r²SCAN+U and HSE06 predicts that FeTiSbO6 in P42nm has a maximum TSM electromechanical coupling k² of 0.3 %, a largest effective transverse piezoelectric coefficient of a clamped film of 0.39 C m⁻² and a highest figure of merit for piezoelectric energy harvesting of 0.72 GPa.
r²SCAN+rVV10 and r²SCAN gives Cu3NbTe3Se in R3m a maximum TSM electromechanical coupling k² of 0.6 %, a largest effective transverse piezoelectric coefficient of a clamped film of 0.15 C m⁻² and a highest figure of merit for piezoelectric energy harvesting of 0.27 GPa.